Calculated properties

| Formula | Space group | Method | Result |
|---|---|---|---|
| LaNiAl | #62 | r2SCAN | lanthanum electric field gradient (Vzz) 12.3 ×10²¹ V/m²; EFG asymmetry parameter η at the La site 0.08; magnitude of CQ(La) 61.2 MHz; highest La NQR frequency 13.1 MHz; nickel electric field gradient (Vzz) 7.55 ×10²¹ V/m²; EFG asymmetry parameter η at the Ni site 0.19 |
| C4H14Cl4HgN2 | P21/c | r²SCAN+rVV10 | nitrogen electric field gradient (Vzz) 1.36 ×10²¹ V/m²; EFG asymmetry parameter η at the N site 0.33; magnitude of CQ(N) 0.673 MHz; highest N NQR frequency 0.560 MHz |
| Hf6PtAl2 | #189 | r2SCAN | aluminum electric field gradient (Vzz) 3.32 ×10²¹ V/m²; EFG asymmetry parameter η at the Al site 0.00; magnitude of CQ(Al) 11.8 MHz; highest Al NQR frequency 3.53 MHz |
| Zr4CO | #30 | r2SCAN | carbon electric field gradient (Vzz) -0.61 ×10²¹ V/m²; EFG asymmetry parameter η at the C site 1; oxygen electric field gradient (Vzz) 0.35 ×10²¹ V/m²; EFG asymmetry parameter η at the O site 0.83; magnitude of CQ(O) 0.216 MHz; highest O NQR frequency 0.059 MHz |
| Mg4PdBi | #15 | r2SCAN | palladium electric field gradient (Vzz) -11.9 ×10²¹ V/m²; EFG asymmetry parameter η at the Pd site 0.31; magnitude of CQ(Pd) 190 MHz; highest Pd NQR frequency 55.9 MHz; bismuth electric field gradient (Vzz) -25.0 ×10²¹ V/m²; EFG asymmetry parameter η at the Bi site 0.65 |
| DyRuGa3 | #221 | r2SCAN | ruthenium electric field gradient (Vzz) 3.00 ×10²¹ V/m²; EFG asymmetry parameter η at the Ru site 0.00; magnitude of CQ(Ru) 33.4 MHz; highest Ru NQR frequency 10.0 MHz |
| Cs2Li2HfPo4 | #21 | r²SCAN+rVV10 | cesium electric field gradient (Vzz) -3.08 ×10²¹ V/m²; EFG asymmetry parameter η at the Cs site 0.69; magnitude of CQ(Cs) 0.255 MHz; highest Cs NQR frequency 0.052 MHz; hafnium electric field gradient (Vzz) 1.12 ×10²¹ V/m²; EFG asymmetry parameter η at the Hf site 0.13 |
| cubic Rb2KHoF6 | - | r2SCAN | rubidium electric field gradient (Vzz) 0.00 ×10²¹ V/m²; potassium electric field gradient (Vzz) 0.00 ×10²¹ V/m²; holmium electric field gradient (Vzz) 0.00 ×10²¹ V/m²; fluorine electric field gradient (Vzz) -0.84 ×10²¹ V/m²; EFG asymmetry parameter η at the F site 0.00 |
| Mg3Pd2Ga3 | #63 | r2SCAN | palladium electric field gradient (Vzz) 3.82 ×10²¹ V/m²; EFG asymmetry parameter η at the Pd site 0.67; magnitude of CQ(Pd) 61.0 MHz; highest Pd NQR frequency 17.1 MHz |
| Ni6RuPt5 | Immm | r2SCAN | ruthenium electric field gradient (Vzz) 2.49 ×10²¹ V/m²; magnitude of CQ(Ru) 27.7 MHz; highest Ru NQR frequency 8.29 MHz |
| Rb2NaIrH6 | #225 | r2SCAN | rubidium electric field gradient (Vzz) 0.00 ×10²¹ V/m²; sodium electric field gradient (Vzz) 0.00 ×10²¹ V/m²; iridium electric field gradient (Vzz) 0.00 ×10²¹ V/m²; hydrogen electric field gradient (Vzz) 1.25 ×10²¹ V/m²; EFG asymmetry parameter η at the H site 0.00; magnitude of CQ(H) 0.086 MHz |
| LaAu4Cd2 | #139 | r2SCAN | lanthanum electric field gradient (Vzz) -2.15 ×10²¹ V/m²; EFG asymmetry parameter η at the La site 0.00; magnitude of CQ(La) 10.7 MHz; highest La NQR frequency 2.29 MHz; EFG asymmetry parameter η at the Cd site 0.00 |
| Na5Co3F12 | #189 | r²SCAN+U | cobalt electric field gradient (Vzz) -8.55 ×10²¹ V/m²; EFG asymmetry parameter η at the Co site 0.88; magnitude of CQ(Co) 86.8 MHz; highest Co NQR frequency 17.1 MHz |
| ScGaAl2S6 | #15 | r2SCAN | scandium electric field gradient (Vzz) 1.05 ×10²¹ V/m²; EFG asymmetry parameter η at the Sc site 0.73; magnitude of CQ(Sc) 5.56 MHz; highest Sc NQR frequency 1.12 MHz; gallium electric field gradient (Vzz) -7.77 ×10²¹ V/m²; EFG asymmetry parameter η at the Ga site 0.24 |
| AcAlMoO6 | P312 | r2SCAN | aluminum electric field gradient (Vzz) -0.47 ×10²¹ V/m²; EFG asymmetry parameter η at the Al site 0.00; magnitude of CQ(Al) 1.66 MHz; highest Al NQR frequency 0.498 MHz; actinium electric field gradient (Vzz) -15.4 ×10²¹ V/m²; EFG asymmetry parameter η at the Ac site 0.00 |
| Ca2Pt3Si | P63/mmc | r2SCAN | calcium electric field gradient (Vzz) 0.15 ×10²¹ V/m²; EFG asymmetry parameter η at the Ca site 0.00; magnitude of CQ(Ca) 0.147 MHz; highest Ca NQR frequency 0.032 MHz |
| IrAsSe | #61 | r2SCAN | arsenic electric field gradient (Vzz) 24.6 ×10²¹ V/m²; EFG asymmetry parameter η at the As site 0.07; magnitude of CQ(As) 185 MHz; highest As NQR frequency 92.6 MHz; selenium electric field gradient (Vzz) 10.5 ×10²¹ V/m²; EFG asymmetry parameter η at the Se site 0.33 |
| Cu3Ag | #11 | r2SCAN | silver electric field gradient (Vzz) -1.08 ×10²¹ V/m²; EFG asymmetry parameter η at the Ag site 0.39 |
| Cs2CuSb | #63 | r²SCAN+rVV10 | cesium electric field gradient (Vzz) -3.92 ×10²¹ V/m²; EFG asymmetry parameter η at the Cs site 0.07; magnitude of CQ(Cs) 0.325 MHz; highest Cs NQR frequency 0.070 MHz; copper electric field gradient (Vzz) -8.99 ×10²¹ V/m²; EFG asymmetry parameter η at the Cu site 0.22 |
| AgNbWO6 | #163 | r2SCAN | silver electric field gradient (Vzz) 1.05 ×10²¹ V/m²; EFG asymmetry parameter η at the Ag site 0.00; niobium electric field gradient (Vzz) 1.37 ×10²¹ V/m²; EFG asymmetry parameter η at the Nb site 0.00; magnitude of CQ(Nb) 10.6 MHz; highest Nb NQR frequency 1.76 MHz |
| TlRhF6 | #12 | r²SCAN+rVV10 | thallium electric field gradient (Vzz) 20.5 ×10²¹ V/m²; EFG asymmetry parameter η at the Tl site 0.52; rhodium electric field gradient (Vzz) 6.21 ×10²¹ V/m²; EFG asymmetry parameter η at the Rh site 0.46 |
| nickel(II) sulfide (NiS) | #136 | r2SCAN | nickel electric field gradient (Vzz) 3.77 ×10²¹ V/m²; EFG asymmetry parameter η at the Ni site 0.60; magnitude of CQ(Ni) 14.8 MHz; highest Ni NQR frequency 7.82 MHz; sulfur electric field gradient (Vzz) -0.97 ×10²¹ V/m²; EFG asymmetry parameter η at the S site 0.35 |
| CaFeB | P4/nmm | r²SCAN+rVV10 | boron electric field gradient (Vzz) 1.27 ×10²¹ V/m²; EFG asymmetry parameter η at the B site 0.00; magnitude of CQ(B) 1.25 MHz; highest B NQR frequency 0.624 MHz |
| Cu3MoCl9 | #9 | r²SCAN+rVV10 | molybdenum electric field gradient (Vzz) -4.70 ×10²¹ V/m²; EFG asymmetry parameter η at the Mo site 0.74; magnitude of CQ(Mo) 2.50 MHz; highest Mo NQR frequency 0.690 MHz |